Computed values

With r²SCAN+U, we obtain for cubic Li4CrO5 [No. 216] a formation energy from the elements of -2.0 eV per atom. With r²SCAN+rVV10, we obtain for monoclinic lead(II) oxide [No. 14] a calculated density of 9.53 g/cm3 and an atomization energy per atom of 4.20 eV per atom. Experiment gives PbO (phase not stated) a density of 9.3 g/cm³ and a cohesive energy of 662 kJ/mol (heats of formation).